Calculated properties

Sc4PS3 in Pm-3m by LDA => unit cell volume (Z = 1) 135.0 Å³
magnesium tin zinc oxide (Mg<sub>3</sub>SnZn<sub>3</sub>O<sub>7</sub>) in R3m by SevenNet-0 (machine-learned potential) => unit cell volume (hexagonal axes, 42 atoms) 551.4 Å³
La-Rh-Zn compound LaRh<sub>2</sub>Zn<sub>3</sub> in P6/mmm by r2SCAN+SOC => unit cell volume 104.8 Å³, number of atoms in the cell 6
zirconium titanium vanadium sulfide (Zr<sub>2</sub>TiVS<sub>8</sub>) in P-3m1 by rev-vdW-DF2 => unit cell volume 241.8 Å³, number of formula units Z 1
Mg-Ta-Zn compound MgTaZn<sub>2</sub> in Fm-3m by r2SCAN => unit cell volume (Z = 4) 257.7 Å³
Pd-Au-Zn compound Pd<sub>6</sub>AuZn<sub>2</sub> in P4<sub>2</sub>/mnm by r2SCAN => unit cell volume 267.5 Å³, number of atoms in the cell 18, volume per atom 14.86 Å³
ordered Al<sub>0.75</sub>Ga<sub>0.25</sub>As in P-43m by r2SCAN => unit cell volume (8 atoms) 182.7 Å³
ordered In<sub>0.5</sub>Ga<sub>0.25</sub>Al<sub>0.25</sub>N in Aem2 by GFN1-xTB (tight binding) => unit cell volume 469.9 Å³, number of atoms in the cell 32
Sr<sub>4</sub>O<sub>2</sub>SBr<sub>2</sub> in C2/m by r2SCAN (remark: doubtful: two programs disagree under PBEsol) => unit cell volume (18 atoms) 483.9 Å³
Sc-Cd-Sn compound ScCdSn in Cmmm by r2SCAN => unit cell volume (Z = 4) 265.3 Å³, volume per atom 22.11 Å³
Zr-In-Al compound Zr<sub>2</sub>InAl in Cmmm by MS-PBEl => unit cell volume 165.4 Å³, number of formula units Z 2, volume per atom 20.68 Å³
Pa-Ni-Cu-Al compound Pa<sub>14</sub>Ni<sub>8</sub>Cu<sub>42</sub>Al in P-6 by r2SCAN => unit cell volume (Z = 1) 967.9 Å³, volume per atom 14.89 Å³
B2 GaCo by r2SCAN+SOC => unit cell volume 23.01 Å³, number of atoms in the cell 2
europium aluminum germanide (Eu<sub>3</sub>Al<sub>2</sub>Ge<sub>4</sub>) in C2/m by r2SCAN => unit cell volume 412.4 Å³, number of formula units Z 2, volume per atom 22.91 Å³
orthorhombic Ni<sub>4</sub>B<sub>3</sub> by r2SCAN => unit cell volume 229.9 Å³, number of atoms in the cell 28, volume per atom 8.210 Å³
1T-WS2 in P-3m1 by rev-vdW-DF2 => unit cell volume 53.48 Å³, number of atoms in the cell 3
Al<sub>2</sub>O<sub>3</sub> (aluminum(III) oxide) in C2/c by r2SCAN => unit cell volume (Z = 16) 735.2 Å³, volume per atom 9.190 Å³
barium tantalum oxide (BaTaO<sub>3</sub>) in Pm-3m by r2SCAN => unit cell volume (Z = 1) 68.72 Å³
LiBiS2 in Pnnm by r2SCAN+rVV10 => unit cell volume (8 atoms) 172.8 Å³
ReWSe<sub>2</sub>Te<sub>2</sub> in P3m1 by rVV10 => unit cell volume 144.2 Å³, number of atoms in the cell 6
Mg2SnGeP4 in I-4 by r2SCAN => unit cell volume (16 atoms) 375.7 Å³
Sc-Cu-Au compound Sc<sub>3</sub>Cu<sub>4</sub>Au in P4/mmm by r2SCAN => unit cell volume (Z = 1) 128.0 Å³
RhInSn in Fmmm by r2SCAN => unit cell volume (24 atoms) 474.5 Å³
rubidium tantalum copper phosphide (Rb<sub>5</sub>TaCu<sub>2</sub>P<sub>4</sub>) in Pc by r2SCAN => unit cell volume 766.1 Å³, number of atoms in the cell 24